DFT results

With r2SCAN with HSE06 band edges, we obtain for Al on Ge's site in Ag2CdGeS4 (Pmn21) (in the growth that favours it most) (remark: further charges may be stable) a defect formation energy at mid-gap of 0.29 eV.
With r2SCAN+rVV10, we obtain for RhSi (110)/AlInAs₂ (112) [zincblende (110)] a shortest interatomic distance across the interface of 2.32 Å and an interface dipole of 0.550 eV.
With r2SCAN+rVV10, we obtain for triclinic C₁₆H₂₁NOTi (No. 2) a 2p orbital population per N atom (occupied states) of 3.7, a DOS-weighted average of E − E_VBM over occupied N 2p states of -4.20 eV, a 1s orbital population per H atom (occupied states) of 0.7, a DOS-weighted average of E − E_VBM over occupied H 1s states of -5.87 eV, a 3d orbital population per Ti atom (occupied states) of 2.3 and a DOS-weighted average of E − E_VBM over occupied Ti 3d states of -2.01 eV.
With HSE06+D3, we obtain for C20H24N4O10 (P-1) (remark: doubtful) a hole conductivity effective mass (directional harmonic mean) of 6.288 m0.
Calculations on La4FeAu (C2/c) with r²SCAN yield an avg. spin mag. moment per Fe integration sphere of 2.33 μB.
With r2SCAN+rVV10, we obtain for tetragonal Cs₂NbCl₄F₂ (No. 139) a closest Nb–F contact distance of 1.91 Å, a closest Nb–Cl contact distance of 2.46 Å and a closest Cs–Cl contact distance of 3.53 Å.
With r2SCAN+U, we obtain for orthorhombic CaNiPtO₄ (No. 74) a CBM effective mass of 1.40 m0.
With HSE, we obtain for rhombohedral Ca₄PdO₆ (01-12) (No. 167) (top layer half a plane of Ca, then O, from the bulk band edges) a conduction band minimum below the vacuum level of 0.01 eV.
Calculations on monoclinic Sc₂CrS₄ (No. 12) with GGA-PBEsol yield a frequency of the lowest Γ-point optical mode (negative values denote imaginary frequencies) of 121.0 cm-1.
Calculations on cubic LiAl₂ (No. 225) with HSE12+SOC yield a cell volume per atom of 17.4 A^3/atom.
With r2SCANh, we obtain for monoclinic Li₃La₅Ti₆Nb₂O₂₆ (No. 3) a computed bandgap of 3.41 eV.
With a dielectric-dependent hybrid + SOC, we obtain for LaInO3/PbZrO3 on NdScO3(001) a barrier height for holes going from LaInO₃ to PbZrO₃ of -0.575 eV, a computed band gap E_g of LaInO₃ of 4.91 eV and a computed band gap E_g of PbZrO₃ of 3.32 eV.